DFT results

* Ge4Sn4S2Te5Se in P2/m, +3% biaxial strain in the (001) plane: r²SCAN (remark: doubtful) mean in-plane stress, positive in tension 2.313 GPa
* hexagonal TiAg3 in P63/mmc, -2% biaxial strain parallel to (0001): r²SCAN-L (remark: doubtful) mean in-plane stress, positive in tension -4.433 GPa